[r²SCAN] CaScSe2 (space group R-3m): volume of the conventional unit cell (hexagonal axes) = 273.6 Å³, number of formula units Z = 3
[r²SCAN] GaZr₂CS₂ (space group P3̄m1, No. 164): volume of the conventional unit cell (6 atoms) = 104.0 Å³, volume per atom = 17.34 Å³
[MACE-MPA-0 (machine-learned potential)] LaNbO₄ (space group P4̄m2, No. 115): volume of the conventional unit cell (6 atoms) = 76.52 Å³, volume per atom = 12.75 Å³
[PET-MAD-S 1.6 (machine-learned potential)] SnPb₅Se₅Te (space group P3m1, No. 156): volume of the conventional unit cell = 362.0 Å³, number of formula units Z = 1, volume per atom = 30.16 Å³